Q: What does DFT-r2SCAN give for Cr3O6Ru (C2)?
A: The incompressibility is 241 GPa.

Task: estimate the r²SCAN+rVV10 result for BeCoZr (P6_3/mmc).
Answer: incompressibility 127 GPa

Q: What does MACE-MPA-0 (machine-learned potential) give for Au2Ga2Zn (P-3m1)?
A: The incompressibility is 68 GPa.

Q: What does DFT-r2SCAN give for F12K4SiTi (P-3m1)?
A: The incompressibility is 35 GPa.

Q: What does DFT-r2SCAN give for AlF6LiRb2 (Fm-3m)?
A: The incompressibility is 51 GPa.

Q: What does DFT-r2SCAN give for Pt8Rh2Zn (C2/m)?
A: The incompressibility is 249 GPa.

Q: What does DFT-r2SCAN give for HfPt5Zn2 (I4/mmm)?
A: The incompressibility is 219 GPa.

Q: What does DFT-r2SCAN give for LaYRh4Si4 (P4/mmm)?
A: The incompressibility is 142 GPa.